{"formula": "tetragonal Ba2PdZn4Si3", "sg": "P-4m2", "xc": "r2SCAN", "absorption of a small sphere in water (400 to 700 nm) [μm²/μm³]": 12, "absorption of a small sphere in water (700 to 1350 nm) [μm²/μm³]": 6.2}
{"formula": "cubic CaIn5O8", "sg": "F-43m", "xc": "r2SCAN", "absorption of a small sphere in water (400 to 700 nm) [μm²/μm³]": 5.3, "absorption of a small sphere in water (700 to 1350 nm) [μm²/μm³]": 16}